DFT results

Within r²SCAN+rVV10 with HSE06 band edges, Cu2HgGeS4 (001) (I-42m) on an antimony selenide (100) (Pnma) substrate is found to have a valence band offset of Cu2HgGeS4 with respect to Sb2Se3 of 0.421 eV and a conduction band offset of Cu2HgGeS4 with respect to Sb2Se3 of 0.164 eV.

Ima2 Sr2In2O5(100) on R-3m KYS2(10-14) was studied in r²SCAN+rVV10 with HSE06 band edges, where its valence band offset of Sr2In2O5 with respect to KYS2 equals -0.28 eV and its conduction band offset of Sr2In2O5 with respect to KYS2 equals -1.23 eV.

Ba2ZrO4 (001) (I4/mmm) on a tin dioxide (110) (P42/mnm) substrate was studied in r²SCAN+rVV10 with HSE06 band edges, where its valence band offset of Ba2ZrO4 with respect to SnO2 equals 1.87 eV and its conduction band offset of Ba2ZrO4 with respect to SnO2 equals 3.62 eV.

Within r²SCAN+rVV10 with dielectric-dependent hybrid r²SCAN band edges, indium phosphide (110) (F-43m) on an AlGaAs2 (100) (P-4m2) [zincblende (110)] substrate, coincidence cell 3 (remark: this method missed its lab check) is found to have a valence band offset of InP with respect to AlGaAs2 of -0.10 eV and a conduction band offset of InP with respect to AlGaAs2 of -0.42 eV.

Within r²SCAN+rVV10 with HSE06 band edges, lanthanum oxyselenide (01-11) (P-3m1) on a barium oxide (100) (Fm-3m) substrate is found to have a valence band offset of La2O2Se with respect to BaO of 0.118 eV and a conduction band offset of La2O2Se with respect to BaO of 0.152 eV.

Within r²SCAN+rVV10 with HSE06 band edges, Pmc21 ScAlN2(010) [wurtzite (10-10)] on I41/a HfGeO4(001) is found to have a valence band offset of ScAlN2 with respect to HfGeO4 of 3.10 eV and a conduction band offset of ScAlN2 with respect to HfGeO4 of 1.06 eV.

Within r²SCAN+rVV10, beryllium telluride (100) (F-43m) on an InGaAs2 (001) (P-4m2) [zincblende (100)] substrate, coincidence cell 4 (remark: not checked against measurements) is found to have a valence band offset of BeTe with respect to InGaAs2 of -0.06 eV and a conduction band offset of BeTe with respect to InGaAs2 of 1.73 eV.

gallium arsenide (110) (F-43m) on a bismuth oxyselenide (103) (I4/mmm) substrate was studied in r²SCAN+rVV10 with HSE06 band edges, where its valence band offset of GaAs with respect to Bi2O2Se equals 1.06 eV and its conduction band offset of GaAs with respect to Bi2O2Se equals 1.42 eV.

Within r²SCAN+rVV10 with HSE06 band edges, dicopper tin trisulfide (010) (Cc) on an antimony trisulfide (100) (Pnma) substrate is found to have a valence band offset of Cu2SnS3 with respect to Sb2S3 of 0.48 eV and a conduction band offset of Cu2SnS3 with respect to Sb2S3 of -0.70 eV.

Within r²SCAN+rVV10 with HSE06 band edges, Pca21 PtGeSe(010) on P42/mnm GeO2(110) is found to have a valence band offset of PtGeSe with respect to GeO2 of 2.31 eV and a conduction band offset of PtGeSe with respect to GeO2 of -0.54 eV.

lithium oxide (111) (Fm-3m) on a calcium fluoride (111) (Fm-3m) substrate was studied in r²SCAN+rVV10 with HSE06 band edges, where its valence band offset of Li2O with respect to CaF2 equals 4.43 eV and its conduction band offset of Li2O with respect to CaF2 equals 1.60 eV.

SrBiO3 (010) (P21/c) on a barium stannate (110) (Pm-3m) substrate was studied in r²SCAN+rVV10 with HSE06 band edges, where its valence band offset of SrBiO3 with respect to BaSnO3 equals 1.68 eV and its conduction band offset of SrBiO3 with respect to BaSnO3 equals 0.190 eV.

Within r²SCAN+rVV10 with HSE06 band edges, hafnium disulfide (0001) (P-3m1) on an indium disilicate (010) (C2/m) substrate is found to have a valence band offset of HfS2 with respect to In2Si2O7 of 0.28 eV and a conduction band offset of HfS2 with respect to In2Si2O7 of -2.65 eV.

Within r²SCAN+rVV10 with HSE06 band edges, Fm-3m ZrO2(110) on F-43m CuCl(110) is found to have a valence band offset of ZrO2 with respect to CuCl of -2.14 eV and a conduction band offset of ZrO2 with respect to CuCl of 0.492 eV.

lanthanum vanadate (011) (P21/c) on a magnesium metagermanate (110) (C2/c) substrate was studied in r²SCAN+rVV10 with HSE06 band edges, where its valence band offset of LaVO4 with respect to MgGeO3 equals -0.48 eV and its conduction band offset of LaVO4 with respect to MgGeO3 equals 0.05 eV.

Within r²SCAN+rVV10 with HSE06 band edges, Sr3Sn2O7 (100) (Cmcm) on a zinc gallate (100) (Fd-3m) substrate is found to have a valence band offset of Sr3Sn2O7 with respect to ZnGa2O4 of 2.31 eV and a conduction band offset of Sr3Sn2O7 with respect to ZnGa2O4 of 2.03 eV.